Calculated properties

Calculations on tetragonal TiZrSrBaO6 [P4/nmm] with MACE-MPA-0 (machine-learned potential) yield a volume of the conventional unit cell (20 atoms) of 276.7 Å³ and a volume per atom of 13.83 Å³.

With PBEsol, we obtain for TiMo3 [Immm] a conventional cell volume (Z = 2) of 122.1 Å³.

Calculations on tetragonal Y2AgAsTe2 [I-4m2] with PET-MAD-S 1.6 (machine-learned potential) yield a unit cell volume of 427.6 Å³ and a number of atoms in the cell of 12.

Calculations on Na3Ba3BiP2 [P-6] with PBEsol yield a unit cell volume (9 atoms) of 272.5 Å³ and a volume per atom of 30.28 Å³.

Calculations on monoclinic PtCuNi2Co [C2] with PBEsol yield a conventional cell volume (Z = 4) of 232.2 Å³.

With CHGNet 0.3.0 (machine-learned potential), we obtain for rhombohedral CuCo3Ta2 [R-3m] a unit cell volume (hexagonal axes) of 230.7 Å³, a number of atoms in the cell of 18 and a volume per atom of 12.82 Å³.

With r2SCAN, we obtain for orthorhombic aluminum vanadate (AlVO4) [Cmcm] a unit-cell volume of 258.2 Å³ and a number of formula units Z of 4.

With CHGNet 0.3.0 (machine-learned potential), we obtain for B2 MnNi a unit cell volume (2 atoms) of 24.79 Å³.

Calculations on B2 ScMg [Pm-3m] with PBEsol yield a unit cell volume (2 atoms) of 45.27 Å³.

Calculations on orthorhombic HZnOF [Pnma] with HSE06 yield a conventional cell volume (Z = 4) of 153.3 Å³.

Calculations on tetragonal SnCO4 [I-4] with PBE yield a unit cell volume (12 atoms) of 157.7 Å³ and a volume per atom of 13.14 Å³.

Calculations on trigonal ZnCd3Se3Te [P3m1] with r2SCAN yield a unit cell volume (8 atoms) of 230.7 Å³.

Calculations on orthorhombic Rh2Y2La [Cmcm] with r2SCAN yield a cell volume V (Z = 4) of 509.4 Å³.

Calculations on rhombohedral GaAg2NiLa4 [R-3m] with SevenNet-l3i5 (machine-learned potential) yield a conventional cell volume (hexagonal axes) of 632.5 Å³ and a number of atoms in the cell of 24.

With PBE, we obtain for cubic Cu2MgDy [Fm-3m] a unit cell volume (Z = 4) of 293.9 Å³.

With PBE0, we obtain for CdI2-type VCl2 [P-3m1] a unit-cell volume (Z = 1) of 76.02 Å³.

Calculations on orthorhombic Sc(CH3PO3)F·H2O [P2_12_12_1] with r2SCAN yield a volume of the unit cell (Z = 4) of 532.0 Å³ and a volume per atom of 10.23 Å³.

Calculations on trigonal GaPdTlF6 [P312] with r2SCAN yield a volume of the conventional unit cell (Z = 1) of 154.3 Å³.

With PET-OMat-S (machine-learned potential), we obtain for fcc magnesium a unit cell volume of 91.40 Å³ and a number of atoms in the cell of 4.

Calculations on tetragonal Os3W4Ta9Se2 [P4mm] with r²SCAN+rVV10 yield a volume of the unit cell of 307.6 Å³, a number of formula units Z of 1 and a volume per atom of 17.09 Å³.

With vdW-DF-C09, we obtain for trigonal Al2Mg2S2Se3 [P-3m1] a cell volume V (9 atoms) of 198.4 Å³.

Calculations on orthorhombic Ru2HgP [Cmcm] with r2SCAN yield a unit-cell volume (16 atoms) of 250.0 Å³.

Calculations on monoclinic GaBa2Se3 [C2] with r2SCAN yield a cell volume V (24 atoms) of 852.2 Å³ and a volume per atom of 35.51 Å³.

With r2SCAN, we obtain for hexagonal ZnLaSb [P6_3/mmc] a unit cell volume of 312.2 Å³ and a number of formula units Z of 4.

With r2SCAN, we obtain for tetragonal Ni5TiAs [P4/mmm] a cell volume V of 85.76 Å³, a number of atoms in the cell of 7 and a volume per atom of 12.25 Å³.

With HSE06, we obtain for orthorhombic Bi2CdSr2 [Cmc2_1] a cell volume of 715.5 Å³, a number of formula units Z of 4 and a volume per atom of 35.77 Å³.

Calculations on tetragonal SnNbZr [I4/mmm] with r²SCAN+SOC yield a volume of the unit cell of 255.2 Å³, a number of formula units Z of 4 and a volume per atom of 21.27 Å³.

Calculations on 1T-CrTe2 [P-3m1] with rVV10 yield a unit cell volume of 79.96 Å³ and a number of formula units Z of 1.

With PBEsol, we obtain for Fe5Ga4Si [P4/mmm] a volume of the conventional unit cell of 113.1 Å³ and a number of formula units Z of 1.

Calculations on monoclinic UPbRb2S4 [P2/m] with r²SCAN+rVV10 yield a volume of the unit cell of 231.4 Å³ and a number of formula units Z of 1.

With r2SCAN, we obtain for tetragonal NbNa2O3F [I4mm] a cell volume of 185.7 Å³, a number of formula units Z of 2 and a volume per atom of 13.27 Å³.

With r2SCAN, we obtain for BeB2 [P63/mmc] a unit cell volume (Z = 2) of 38.88 Å³.